First-principles data

HSE06 predicts that Mg1 Na1 Sb1 in #129 has a calculated electronic band gap of 1.59 eV. r²SCAN+rVV10 predicts that NbGe2 (0001) (P6_222) grown on Sr3V2O8 (0001) (R-3m) has a minimum atom–atom distance between film and substrate of 2.19 Å and an interfacial dipole of 3.09 eV. r²SCAN predicts that As3 La2 P1 Rh4 in #115 (remark: metallic, and in good metals electrons carry most of the heat) has a Pugh's ratio B/G of 2.46, a longitudinal speed of sound of 4.96 km/s, a v_t of 2.55 km/s, an average acoustic velocity of 2.85 km/s, a T_Debye of 323 K and a minimum lattice thermal conductivity of 0.81 W/m·K. r²SCAN predicts that Al6 Cr1 in #63 has an enthalpy of formation of -0.04 eV per atom.